Computed values

1. Zr2Al4C5 (R-3m): r2SCAN meta-GGA conventional cell volume (hexagonal axes, Z = 3) 396.3 Å³
2. Rb3Hf3Ge3TaO16 (R3m): r²SCANh conventional cell volume (hexagonal axes, Z = 3) 1625 Å³
3. La₂O₂(O₂) (Immm, #71): r2SCAN meta-GGA conventional cell volume 198.2 Å³, number of atoms in the cell 12
4. Bi (bismuth) (Cmce, #64): r²SCAN+rVV10 conventional cell volume (8 atoms) 283.8 Å³
5. BaLaO2Cl (P4mm): DFT (PBEsol) conventional cell volume (5 atoms) 124.3 Å³
6. Sn3Ge2CPb2 (R3m): DFT (PBEsol) conventional cell volume (hexagonal axes, 24 atoms) 685.8 Å³, volume per atom 28.57 Å³
7. rock-salt yttrium monosulfide: HSE06 hybrid DFT conventional cell volume 166.8 Å³, number of formula units Z 4
8. AgCuAlInTe₄ (I4̄, #82): r2SCAN meta-GGA conventional cell volume 487.2 Å³, number of formula units Z 2
9. LaGa₄ (I4/mmm, #139): MS-B86bl conventional cell volume (10 atoms) 206.7 Å³
10. YRu₂AsP (I4mm, #107): r2SCAN meta-GGA conventional cell volume (Z = 2) 165.3 Å³
11. BaYSe₂Cl (P4/mmm, #123): DFT-LDA conventional cell volume (5 atoms) 147.9 Å³
12. CsNpO4 (Pbcm): r2SCAN meta-GGA conventional cell volume 441.4 Å³, number of formula units Z 4, volume per atom 18.39 Å³
13. HfZr₄O₁₀ (R3̄m, #166): SevenNet-l3i5 (machine-learned potential) conventional cell volume (hexagonal axes) 507.7 Å³, number of atoms in the cell 45
14. Mg4SeSTe2 (C2): r2SCAN meta-GGA conventional cell volume (16 atoms) 458.1 Å³
15. β-tin silicon (I4₁/amd, #141): SCAN conventional cell volume (4 atoms) 60.28 Å³
16. Cs2O (P63/mmc): HSE06+D3 conventional cell volume (6 atoms) 178.8 Å³
17. SnPbGe₁₀S₂Se₁₀ (Cm, #8): r2SCAN meta-GGA conventional cell volume 1164 Å³, number of formula units Z 2
18. Pt₃Cu₅ (R3̄m, #166): LAK conventional cell volume (hexagonal axes) 332.4 Å³, number of atoms in the cell 24
19. MgCd₂ZnS₂O₂ (Amm2, #38): r²SCAN+rVV10 conventional cell volume 299.6 Å³, number of formula units Z 2
20. Au₂ZnIn₃ (Pn3̄m, #224): MACE-MPA-0 (machine-learned potential) conventional cell volume 282.8 Å³, number of atoms in the cell 12
21. Pt3IrSi2 (P-4m2): r2SCAN meta-GGA conventional cell volume (Z = 1) 90.80 Å³
22. V₃Rh₂ (I4/mmm, #139): DFT (PBEsol) conventional cell volume 132.2 Å³, number of formula units Z 2
23. Ga₃AlSb₄ (R3m, #160): SevenNet-l3i5 (machine-learned potential) conventional cell volume (hexagonal axes, 24 atoms) 712.1 Å³
24. Sr₂CoTi₂O₇ (Cmcm, #63): r²SCAN+U conventional cell volume (48 atoms) 631.7 Å³, volume per atom 13.16 Å³